Sr$_2$Pd$_4$As$_3$P [P-4m2, no. 115] by r2SCAN → formation energy -0.8 eV/atom
HfZrS$_2$Te$_2$ [P-3m1, no. 164], +1.5% equibiaxial strain in (0001) by rVV10 (remark: without LO-TO splitting) → highest zone-center phonon frequency 283 cm-1
Ca6GaN5 [P63/mcm], C on N's site, site 6g at 0.7 0 0.25 by r²SCAN with HSE06 band edges → emission width at 300 K (hole capture at charge -1) 0.42 eV
hexagonal Cs$_2$NaGaF$_6$ by r2SCAN (remark: without LO-TO splitting) → highest zone-center phonon frequency 521 cm-1
rubidium sodium tantalum selenide (RbNa$_2$TaSe$_4$) [I-42m, no. 121], pressurized to 2 GPa by PBEsol (remark: without LO-TO splitting) → highest zone-center phonon frequency 278 cm-1
LiSb3O4I2 [Amm2] by r2SCAN → hole mass (along b) 0.47 m_e, hole mass (along a) 0.68 m_e
Cs$_2$Cd$_2$SPo$_2$(010) surface [C2/m, no. 12], 9.4 Å thick by HSE06 → calculated band gap 2.2 eV
magnesium zinc sulfide (MgZnS$_2$) [Pmc2$_1$, no. 26] by r²SCAN shifted to the HSE06 gap → refractive index at long wavelengths 2.12, electronic permittivity 4.48, refractive index at 589 nm 2.19, birefringence at long wavelengths 0.014, birefringence at 589 nm 0.017, Abbe number 22
intermetallic HfPd$_9$Al$_2$ [P4/mmm, no. 123] by r2SCAN → mean Bader basin volume (Hf) 12.2 Å³, mean Bader basin volume (Pd) 16.9 Å³, mean Bader basin volume (Al) 7.7 Å³
intermetallic Mg$_2$Ag$_3$Ga$_3$ [Pmmm, no. 47] by r2SCAN → permittivity at 633 nm (ε1) -19, permittivity at 633 nm (ε2) 18
Sr2Cu2GeSi [P4mm] by PET-OMat-S (machine-learned potential) → lowest optical phonon at the zone centre (negative if imaginary) 65.16 cm⁻¹
Au2TlInS4 [P2221] by LDA → calculated band gap 0.0 eV